Task: estimate the r2SCAN with HSE06 band edges result for Pd in an interstitial position (Pdᵢ) in β-Si₃N₄ (P6₃/m) (in the growth that favours it most).
Answer: formation energy at the VBM for charge state +2 0.71 eV, formation energy at the VBM for charge state +1 1.38 eV, formation energy at the VBM for charge state 0 3.45 eV, formation energy at the VBM for charge state -1 8.38 eV and formation energy at the VBM for charge state -2 13.52 eV

Q: What does r²SCAN give for Ti₆Pt₅Ga (C2/m)?
A: The plasma frequency is 3.20 eV, the r.m.s. Fermi speed is 3.21 ×10⁵ m/s, the figure of merit ρ0λ is 17.0 ×10⁻¹⁶ Ω m², the smallest intraband plasma frequency is 2.65 eV, the maximum plasma frequency is 3.59 eV and the resistivity × MFP along the best axis is 13.9 ×10⁻¹⁶ Ω m².

Task: estimate the r²SCAN result for ZnPtRh2O6 (Cmmm).
Answer: heat of formation -0.96 eV per atom

Task: estimate the r2SCAN with HSE06's shift result for non-crystalline Ge₁₈Sb₄₇S₃₅ (at.%) (remark: a learned potential made the glass; this method failed a lab check: Tauc gap, between like materials).
Answer: theoretical Tauc bandgap Eg 0.578 eV